We ran r2SCAN shifted to the HSE06 gap on NaSr2GaP3 (space group C2/m) and found that its index of refraction for b-polarized light (589 nm) is 3.11, its n (λ = 589 nm, E at 20° to c) is 3.11 and its n (λ = 589 nm, E at 37° to a) is 3.45.
We ran r2SCAN+rVV10 shifted to the HSE06 gap on Pb₃Te₂S (space group Immm) and found that its a-axis refractive index at 589 nm is 6.48, its index of refraction for b-polarized light (589 nm) is 5.97 and its refractive index along the c axis at 589 nm is 6.62.